1. ScAuGa5 in P4/mmm, No. 123: r²SCAN ρ × λ (worst axis) 21.2 ×10⁻¹⁶ Ω m²